Simulation summary

CuGaSSe in #25; DFT (PBEsol); conventional cell volume: 79.31 Å³; number of formula units Z: 1
Li2Mg2Si5O13 in #2; r2SCAN meta-GGA; conventional cell volume: 495.9 Å³; number of atoms in the cell: 44